DFT results

We ran r2SCAN on orthorhombic intermetallic Y5Rh2Ir [#55] and found that its mean Bader charge (Y) is 1.50 e, its mean Bader charge (Rh) is -2.35 e and its mean Bader charge (Ir) is -2.82 e. We ran r2SCAN+U on rhombohedral InGa2NpI6 (indium gallium neptunium iodide) [#146] and found that its energy above hull is 85 meV/atom and its density is 4.73 g/cm³. When Ni2CuSn [Fm-3m] (-2% biaxial strain in the (111) plane) is calculated with r2SCAN+SOC, the density of states within about 0.2 eV of the Fermi level is 0.504 states/eV per atom, the mean Fermi velocity is 6.539 10⁵ m/s, the energy relative to the unstrained cell is 10.79 meV/atom and the mean in-plane stress, positive in tension is -6.866 GPa. When triclinic NiCo5O12 (nickel cobalt oxide) [#2] is calculated with r2SCAN+U+rVV10, the energy of formation is -0.78 eV per atom. We ran rev-vdW-DF2 on triclinic PbNb2O2F8 [#2] and found that its density is 4.030 g/cm³, its mean distance to the nearest neighbour is 1.931 Å, its lattice constant a is 6.753 Å, its lattice constant b is 6.781 Å, its lattice constant c is 6.869 Å and its mean distance from the Nb site to its first shell of neighbours is 1.737 Å. We ran PBEsol on orthorhombic intermetallic PtGaAl2 [#63] and found that its bulk modulus is 121 GPa. When electrons in Ba3Al2P4 [C2/c] is calculated with r2SCAN + spin-orbit coupling, the Seebeck coefficient at 600 K (doping 1e+18 per cm³) is -650 μV/K, the Seebeck coefficient at 600 K (doping 1e+19 per cm³) is -452 μV/K, the Seebeck coefficient at 600 K (doping 1e+20 per cm³) is -258 μV/K and the Seebeck coefficient at 600 K (doping 1e+21 per cm³) is -90 μV/K. When BGO (Bi4Ge3O12) is calculated with r2SCAN, the lattice thermal conductivity in its best direction at 300 K by the Boltzmann equation in r2SCAN is 1.93 W/(m K). We ran HSE06 on orthorhombic KCuCdS2 (potassium copper cadmium sulfide) [#67] and found that its computed band gap is 2.95 eV. We ran HSE06, on the structure from r2SCAN+D4, of the electrons alone, at long wavelengths on rhombohedral GeSe [#166] and found that its birefringence in HSE06 is 1.549 and its refractive index in HSE06 is 3.752. Experiment gives GeSe (Pnma) a refractive index of 4.25 (at 589 nm). When the (310) surface plane of orthorhombic MgBe2Te3 (magnesium beryllium telluride) [#36] is calculated with r2SCAN, the surface energy is 0.35 J/m². When the (010) surface plane of monoclinic AcRhSi3 (actinium rhodium silicide) [#12] is calculated with r2SCAN, the work function is 3.78 eV. When trigonal ordered LiNbSe1.5Te0.5 [#156] is calculated with RPA@r2SCAN, the energy of formation is -1.12 eV per atom. We ran r2SCAN on tetragonal Zr3Ni4Sb2As2 [#121] and found that its elastic constant (C11) is 222 GPa, its elastic constant (C12) is 68.9 GPa, its elastic constant (C13) is 76.8 GPa, its elastic constant (C33) is 207 GPa, its elastic constant (C44) is 63.6 GPa and its elastic constant (C66) is 67.0 GPa. When monoclinic Na2CdUBr8 (sodium cadmium uranium bromide) [#10] is calculated with r2SCAN+U, the hole mass (at 14° from c) is 9.6 m_e, the hole mass (along b) is 11 m_e and the hole mass (at 14° from the normal to the bc plane) is 17 m_e. When YbRh3B2 [P6/mmm] is calculated with r2SCAN, the unscreened plasma energy of free electrons is 2.94 eV, the least unscreened plasma energy over polarisations is 2.61 eV, the lowest plasmon is 13.28 eV, the plasmonic quality −ε1/ε2 at 633 nm is 0.03, the sunlight absorbed by an opaque piece is 47 % and the daylight through a 10 nm film is 28 %.